[r²SCAN] RbCsF2 (Pmmn, orthorhombic): total magnetic moment = 0.00 μB/formula unit
[r2SCAN+rVV10] KOH·2H2O (I4mm, tetragonal): total magnetic moment = 0.00 μB/formula unit
[r²SCAN] Ga24Ru8Ba7 (P4/mmm, tetragonal): total magnetic moment = 0.00 μB/formula unit
[r2SCANh] InAs: total magnetic moment = 0.00 μB/formula unit
[r²SCAN] BeNiCo2Si4 (R-3m, rhombohedral): total magnetic moment = 0.00 μB/formula unit
[GGA-PBE] CuLaCa2 (Pnma, orthorhombic): total magnetic moment = 0.00 μB/formula unit
[r²SCAN] Cd2MgSe2S (Cmc21, orthorhombic): total magnetic moment = 0.00 μB/formula unit
[GGA-PBE] TeO3 (Fd-3m, cubic): total magnetic moment = 0.00 μB/formula unit
[GGA-PBE] Sn3Al2Mn2Sc4 (Ibam, orthorhombic): total magnetic moment = 0.00 μB/formula unit
[r2SCAN+rVV10] Sn2Sb2Se5 (P-3m1, trigonal): total magnetic moment = 0.00 μB/formula unit
[r2SCAN+rVV10] OsTa8 (R-3, rhombohedral): total magnetic moment = 0.00 μB/formula unit
[r2SCAN+U] Pu2I5 (C2/c, monoclinic): total magnetic moment = 11.00 μB/formula unit
[r²SCAN] Sr6NaO6F (R-3, rhombohedral): total magnetic moment = 0.00 μB/formula unit
[r2SCANh] AgAlO2 (Pna21): total magnetic moment = 0.00 μB/formula unit
[GGA-PBE] CsAlO4H4 (P4/n, tetragonal): total magnetic moment = 0.00 μB/formula unit
[GGA-PBEsol] Ru3Cu2 (P-3m1) (remark: another spin order may be lower): total magnetic moment = 0.88 μB/formula unit
[r²SCAN] SnTi2Y (Cmcm, orthorhombic): total magnetic moment = 0.4 μB/formula unit
[r²SCAN] MoHf15Ge16 (Cm, monoclinic) (remark: the magnetic order is undecided): total magnetic moment = 0.46 μB/formula unit
[r2SCAN+rVV10] BiTlF4 (Immm, orthorhombic): total magnetic moment = 0.00 μB/formula unit
[r2SCANh] AlAg16B15Se32 (I-4, tetragonal): total magnetic moment = 0.00 μB/formula unit
[r²SCAN] FeBaN2 (Cmce, orthorhombic): total magnetic moment = 0.00 μB/formula unit
[r²SCAN] BeGeN2 (Pmc21, orthorhombic): total magnetic moment = 0.00 μB/formula unit
[HSE] Zn2PN3 (Cmc21, orthorhombic): total magnetic moment = 0.00 μB/formula unit
[r2SCANh] IrRb4O4 (C2/m, monoclinic) (remark: other calculations of this phase find no net moment): total magnetic moment = 3.00 μB/formula unit
[GGA-PBEsol] RuLaSr2O6 (P4/mmm, tetragonal) (remark: another spin order may be lower): total magnetic moment = 2.65 μB/formula unit
[GGA-PBE] Ga6UTh (Fm-3m, cubic): total magnetic moment = 2.55 μB/formula unit
[r2SCAN+U] V3O5F (Amm2, orthorhombic): total magnetic moment = 4.00 μB/formula unit
[r2SCAN+D3(BJ)] VTaSnS6 (Cm, monoclinic) (remark: another spin order may be lower): total magnetic moment = 2.00 μB/formula unit
[r²SCAN] Gd2AsN (P4/mmm, tetragonal) (remark: another spin order may be lower): total magnetic moment = 14.00 μB/formula unit
[r²SCAN] Na6MgCd8Al8P16 (P1): total magnetic moment = 0.00 μB/formula unit
[r2SCAN+rVV10] Ca5Sb2O2 (P4/mmm, tetragonal): total magnetic moment = 0.00 μB/formula unit
[r2SCANh] Sr3Bi2Al2O3 (P-62c): total magnetic moment = 0.00 μB/formula unit